PdTe2O5 (space group C2/c), (11-2) surface | r²SCAN+rVV10 | specific surface energy 0.42 J m-2
GdScO2 (space group R-3m) | HSE06 | calculated Eg (direct) 0.84 eV